Electrons in Ta3N5 in Cmcm was studied in HSE06+SOC, where its Seebeck coefficient at 900 K and a carrier concentration of 1e+18 cm⁻³ equals -638 uV/K, its Seebeck coefficient at 900 K and a carrier concentration of 1e+19 cm⁻³ equals -440 uV/K, its Seebeck coefficient at 900 K and a carrier concentration of 1e+20 cm⁻³ equals -250 uV/K and its Seebeck coefficient at 900 K and a carrier concentration of 1e+21 cm⁻³ equals -107 uV/K. Electrons in CuAu-ordered InAlAs2 in P-4m2 was studied in r²SCAN+SOC, where its Seebeck coefficient at 900 K and a carrier concentration of 1e+18 cm⁻³ equals -376 uV/K, its Seebeck coefficient at 900 K and a carrier concentration of 1e+19 cm⁻³ equals -206 uV/K and its Seebeck coefficient at 900 K and a carrier concentration of 1e+20 cm⁻³ equals -148 uV/K. Within HSE06+SOC, hole transport in cubic ordered Ga0.875Al0.125As in F-43m, No. 216 is found to have a Seebeck coefficient at 900 K and a carrier concentration of 1e+18 cm⁻³ of 625 uV/K, a Seebeck coefficient at 900 K and a carrier concentration of 1e+19 cm⁻³ of 428 uV/K, a Seebeck coefficient at 900 K and a carrier concentration of 1e+20 cm⁻³ of 243 uV/K and a Seebeck coefficient at 900 K and a carrier concentration of 1e+21 cm⁻³ of 103 uV/K. Within HSE06+SOC, electrons in K4UO5 in P-1 (remark: The electrons are so heavy that they may hop rather than move in bands, which the calculation assumes) is found to have a Seebeck coefficient at 900 K and a carrier concentration of 1e+18 cm⁻³ of -777 uV/K, a Seebeck coefficient at 900 K and a carrier concentration of 1e+19 cm⁻³ of -579 uV/K, a Seebeck coefficient at 900 K and a carrier concentration of 1e+20 cm⁻³ of -380 uV/K and a Seebeck coefficient at 900 K and a carrier concentration of 1e+21 cm⁻³ of -175 uV/K. Within r²SCAN+SOC, n-type carriers in ZnTe is found to have a Seebeck coefficient at 900 K and a carrier concentration of 1e+18 cm⁻³ of -430 uV/K, a Seebeck coefficient at 900 K and a carrier concentration of 1e+19 cm⁻³ of -261 uV/K and a Seebeck coefficient at 900 K and a carrier concentration of 1e+20 cm⁻³ of -187 uV/K. Within HSE06+SOC, hole transport in orthorhombic Ir2TaScSb2 in Pmn21, No. 31 is found to have a Seebeck coefficient at 900 K and a carrier concentration of 1e+18 cm⁻³ of 606 uV/K, a Seebeck coefficient at 900 K and a carrier concentration of 1e+19 cm⁻³ of 418 uV/K, a Seebeck coefficient at 900 K and a carrier concentration of 1e+20 cm⁻³ of 226 uV/K and a Seebeck coefficient at 900 K and a carrier concentration of 1e+21 cm⁻³ of 88 uV/K. N-type carriers in orthorhombic TiTl2O3 in Pnma, No. 62 was studied in r²SCAN+SOC, where its Seebeck coefficient at 900 K and a carrier concentration of 1e+18 cm⁻³ equals -579 uV/K, its Seebeck coefficient at 900 K and a carrier concentration of 1e+19 cm⁻³ equals -383 uV/K, its Seebeck coefficient at 900 K and a carrier concentration of 1e+20 cm⁻³ equals -210 uV/K and its Seebeck coefficient at 900 K and a carrier concentration of 1e+21 cm⁻³ equals -94 uV/K. Within r²SCAN+SOC, hole transport in monoclinic KH3FPO4 in P21/c, No. 14 (remark: The holes are so heavy that they may hop rather than move in bands, which the calculation assumes) is found to have a Seebeck coefficient at 900 K and a carrier concentration of 1e+18 cm⁻³ of 814 uV/K, a Seebeck coefficient at 900 K and a carrier concentration of 1e+19 cm⁻³ of 616 uV/K, a Seebeck coefficient at 900 K and a carrier concentration of 1e+20 cm⁻³ of 417 uV/K and a Seebeck coefficient at 900 K and a carrier concentration of 1e+21 cm⁻³ of 218 uV/K. Electrons in ZrP2Se6 in R3 was studied in HSE06+SOC, where its Seebeck coefficient at 900 K and a carrier concentration of 1e+18 cm⁻³ equals -759 uV/K, its Seebeck coefficient at 900 K and a carrier concentration of 1e+19 cm⁻³ equals -561 uV/K, its Seebeck coefficient at 900 K and a carrier concentration of 1e+20 cm⁻³ equals -362 uV/K and its Seebeck coefficient at 900 K and a carrier concentration of 1e+21 cm⁻³ equals -163 uV/K. Within HSE06+SOC, hole transport in half-Heusler IrNbGe is found to have a Seebeck coefficient at 900 K and a carrier concentration of 1e+18 cm⁻³ of 784 uV/K, a Seebeck coefficient at 900 K and a carrier concentration of 1e+19 cm⁻³ of 604 uV/K, a Seebeck coefficient at 900 K and a carrier concentration of 1e+20 cm⁻³ of 407 uV/K and a Seebeck coefficient at 900 K and a carrier concentration of 1e+21 cm⁻³ of 221 uV/K. N-type carriers in tetragonal MoCu2Se4 in I-42m, No. 121 was studied in r²SCAN+SOC (remark: The undoped crystal's own electrons and holes change the coefficient by 10 μV/K or more up to 10¹⁹ per cm³ at 900 K, and the second set's often at heavier doping and lower temperature too. Those values hang on the gap, and on giving electrons and holes the same relaxation time. r2SCAN usually makes a gap too narrow. HSE06 gives these bands a gap of 1.51 eV), where its Seebeck coefficient at 900 K and a carrier concentration of 1e+18 cm⁻³ equals -48 uV/K, its Seebeck coefficient at 900 K and a carrier concentration of 1e+19 cm⁻³ equals -559 uV/K, its Seebeck coefficient at 900 K and a carrier concentration of 1e+20 cm⁻³ equals -393 uV/K and its Seebeck coefficient at 900 K and a carrier concentration of 1e+21 cm⁻³ equals -202 uV/K. N-type carriers in tetragonal AuBaTeF in P4/nmm, No. 129 was studied in r²SCAN+SOC (remark: The undoped crystal's own electrons and holes change the coefficient by 10 μV/K or more up to 10¹⁸ per cm³ at 900 K, and the second set's often at heavier doping and lower temperature too. Those values hang on the gap, and on giving electrons and holes the same relaxation time. r2SCAN usually makes a gap too narrow. HSE06 gives these bands a gap of 1.33 eV), where its Seebeck coefficient at 900 K and a carrier concentration of 1e+18 cm⁻³ equals -427 uV/K, its Seebeck coefficient at 900 K and a carrier concentration of 1e+19 cm⁻³ equals -371 uV/K, its Seebeck coefficient at 900 K and a carrier concentration of 1e+20 cm⁻³ equals -182 uV/K and its Seebeck coefficient at 900 K and a carrier concentration of 1e+21 cm⁻³ equals -62 uV/K.